Simulation summary

Calculations on cubic SZn with rVV10 yield a volume of the conventional unit cell (8 atoms) of 162.7 Å³.

With r²SCAN, we obtain for Al4CoTc in P4/mmm, tetragonal a cell volume of 81.36 Å³ and a number of formula units Z of 1.